{"formula": "AlB3N3P", "sg": "Cm", "xc": "vdW-DF2", "conduction-band effective mass [m_e]": 0.78}
{"formula": "cubic Co6NbTi", "sg": "Fm-3m", "xc": "HSE", "calculated band gap [eV]": 0.00}
{"formula": "orthorhombic AlZn5", "sg": "Amm2", "xc": "r²SCAN", "average Bader charge of Zn [e]": -0.13, "average Bader charge of Al [e]": 0.64}
{"formula": "monoclinic ScOF", "sg": "P21/c", "xc": "a photodiode's simulation (drift-diffusion, with HSE06's gap and AMSET on r2SCAN's bands)", "η × f_3dB [GHz]": 0.00, "photodiode quantum efficiency (QE) at 193 nm [%]": 0.00}
{"formula": "monoclinic N3WY", "sg": "C2/c", "case": "nitrogen interstitial (N_{i}), growth conditions giving the lowest defect formation energy", "xc": "r2SCAN with HSE06 band edges", "remark": "further charges may be stable", "formation energy (charge -3, Fermi level at VBM) [eV]": 11.25}
{"formula": "ThO2(111) deposited on hexagonal Si3N4(0001)", "xc": "r2SCAN+rVV10 with HSE06 band edges", "hole barrier from the film into the substrate [eV]": -2.48, "electron barrier from the substrate into the film [eV]": -2.24}
{"formula": "tetragonal PdRh2", "sg": "I4/mmm", "xc": "DFT-LDA", "wavenumber of the lowest-lying optical phonon at the Brillouin zone centre (negative if imaginary) [cm⁻¹]": 143.0}
{"formula": "monoclinic F6GeMn", "sg": "P21/c", "xc": "r2SCAN+U", "calculated direct gap Eg^dir [eV]": 4.03}